compound	symmetry	theory	difference between the minimum direct gap and the fundamental gap (HSE06+SOC) [eV]
AgHg2Te2I	Cm	HSE06 with spin-orbit coupling	0.00